1. Ac2TiGe2O9 [I222]: r²SCAN, for one domain at 0 K absolute c-axis piezoelectric strain coefficient d_33 0.0 pC/N
2. Cl4Li2Mg [Pc, #7]: PBEsol, for one domain at 0 K absolute c-axis piezoelectric strain coefficient d_33 28.7 pC/N
3. MgH2 [R3]: r²SCAN, for one domain at 0 K absolute c-axis piezoelectric strain coefficient d_33 0.4 pC/N